| Crystal | Space group | System | Functional | Absolute Seebeck coefficient S(T = 300 K) at doping level N = 1e+18 cm⁻³ [μV/K] | Absolute Seebeck coefficient S(T = 300 K) at doping level N = 1e+19 cm⁻³ [μV/K] | Absolute Seebeck coefficient S(T = 300 K) at doping level N = 1e+20 cm⁻³ [μV/K] | Absolute Seebeck coefficient S(T = 300 K) at doping level N = 1e+21 cm⁻³ [μV/K] |
|---|---|---|---|---|---|---|---|
| Y3BiO7 | P-1 | holes | HSE06 + SOC | 678 | 480 | 286 | 120 |
| Sr4SeS3 | P4/mmm | conduction electrons | r2SCAN + SOC | -495 | -299 | -124 | -29 |